DFT results

In₄SnS₄ in Pa3̄, (100) surface by r²SCAN → surface energy γ 0.57 J m-2
NaC6H3O4N2·2H2O in P-1, (011) surface by r²SCAN → surface energy γ 0.22 J m-2